Compound, Symmetry, System, Functional, Result
Ag4K2S3, C2/m, "V_K, Wyckoff position 4i (0.17, 0, 0.34), at the chemical potential limit that most favours the defect", r²SCAN with HSE06 band edges, energy of defect formation with the Fermi level at the gap centre 0.59 eV
RbFe2F6, Pnma, -, r²SCAN+U shifted to the HSE06 gap, calculated optical absorption onset relative to Eg 0.00 eV; photon energy hν at the 10 per micron onset of direct absorption 2.73 eV; optical absorption coefficient for vertical transitions at a wavelength of 589 nm 0.00 per μm; theoretical maximum power conversion efficiency of a 0.5 μm thick solar cell from direct absorption 8.0 %